Simulation summary

- MoSe2 (molybdenum diselenide) (#194): HSE06+D3 total magnetic moment 0.00 μB per formula unit
- Y10O9(O2)6 (C2/m): r2SCAN+rVV10 total magnetic moment 0.00 μB per formula unit
- Ca4Zr3Sb2F30 (C2/m): PBE0 total magnetic moment 0.00 μB per formula unit
- AgTe3 (silver telluride) (#229): vdW-DF-cx total magnetic moment 0.00 μB per formula unit
- intermetallic SrY3Ir (#11): DFT-r2SCAN total magnetic moment 0.06 μB per formula unit
- Sb2O5 (antimony pentoxide) (#15): DFT-r2SCAN total magnetic moment 0.00 μB per formula unit
- Ba3GaO (barium gallium oxide) (#221): DFT-r2SCAN total magnetic moment 0.8 μB per formula unit
- Ca3Al2O6 (tricalcium aluminate) (#166): DFT-HSE06 total magnetic moment 0.00 μB per formula unit
- intermetallic Ni6Ir (#148): DFT-r2SCAN total magnetic moment 5.37 μB per formula unit
- Sc4Se3SCl4 (#13): r2SCAN+D4 total magnetic moment 0.00 μB per formula unit
- Tl2SbTe (#225): DFT-r2SCAN total magnetic moment 0.00 μB per formula unit
- intermetallic ThPd5Ag2 (#139): r2SCAN+rVV10 total magnetic moment 0.00 μB per formula unit
- Y4NiAu3Pb4 (P-43m): DFT-r2SCAN total magnetic moment 0.00 μB per formula unit
- intermetallic MnFe5PtNi (#38): DFT-PBEsol (remark: another spin order may be lower) total magnetic moment 17.53 μB per formula unit
- AlZr2C MAX phase: r2SCANh total magnetic moment 0.00 μB per formula unit
- KBaPb2Hf2TiTaS12 (P-1): DFT-r2SCAN total magnetic moment 0.00 μB per formula unit
- MnScRuO6 (manganese scandium ruthenium oxide) (#149): DFT-r2SCAN total magnetic moment 0.00 μB per formula unit
- InAsTe3 (#62): r2SCAN+rVV10 total magnetic moment 0.00 μB per formula unit
- MgAl2C2 (magnesium aluminum carbide) (#156): DFT-r2SCAN total magnetic moment 0.00 μB per formula unit
- Ba3Mo4Rh2P6 (I4/mmm): DFT-PBE total magnetic moment 0.00 μB per formula unit
- Zn3CoTaN4 (zinc cobalt tantalum nitride) (#6): DFT-r2SCAN (remark: the magnetic order is undecided) total magnetic moment 1.33 μB per formula unit
- GaAlF6 (gallium aluminum fluoride) (#148): r2SCAN+rVV10 total magnetic moment 0.00 μB per formula unit
- Y2O3 (yttrium oxide) (#167): DFT-r2SCAN total magnetic moment 0.00 μB per formula unit
- CuAcO2 (copper actinium oxide) (#166): r2SCAN+rVV10 total magnetic moment 0.00 μB per formula unit